- Al8Sn (I4/mmm): SCAN+rVV10 unit cell volume (Z = 2) 311.5 Å³, volume per atom 17.31 Å³
- orthorhombic cesium bismuth cadmium telluride CsBiCdTe₃ (Cmcm): r2SCAN+rVV10 unit cell volume (Z = 4) 906.0 Å³
- VWSiO5 (C2/c): HSE06 unit cell volume 381.1 Å³, number of atoms in the cell 32
- Zr3Te2Se (R32): optPBE-vdW unit cell volume (hexagonal axes) 419.7 Å³, number of atoms in the cell 18
- tetragonal Pt-Pd-Cu compound Pt₂Pd₃Cu (P4/mmm): PBEsol unit cell volume (6 atoms) 84.96 Å³, volume per atom 14.16 Å³
- trigonal titanium oxide TiO₂ (P3₁21): PBEsol unit cell volume (Z = 3) 177.3 Å³
- trigonal Hf₂ZrC₂N (P3m1): PBE unit cell volume (Z = 1) 74.68 Å³, volume per atom 12.45 Å³
- trigonal indium aluminum phosphide InAl₅P₆ (P3m1): PET-OMAD-S+D3(BJ) (machine-learned potential) unit cell volume 248.3 Å³, number of formula units Z 1
- trigonal Zn₂SSe (P3m1): SG4 unit cell volume 83.08 Å³, number of atoms in the cell 4, volume per atom 20.77 Å³
- Cu2Al2Se3S (C2): HSE06 unit cell volume 337.1 Å³, number of formula units Z 2
- trigonal KPtTeO₆ (P312): r²SCAN unit cell volume 141.4 Å³, number of atoms in the cell 9
- Te (Pm-3m): PBE unit cell volume (1 atom) 32.80 Å³, volume per atom 32.80 Å³
- AuGeTe (Pmn21): optB86b-vdW unit cell volume 153.6 Å³, number of atoms in the cell 6
- tetragonal RbNa₂H₂F (I4/mmm): PBEsol unit cell volume (Z = 2) 213.9 Å³, volume per atom 17.82 Å³
- hexagonal niobium tungsten molybdenum sulfide NbWMo₂S₈ (P-6m2): LDA unit cell volume (Z = 1) 206.3 Å³
- orthorhombic Mn-Pt compound MnPt₅ (Cmmm): HSEsol unit cell volume (Z = 2) 176.7 Å³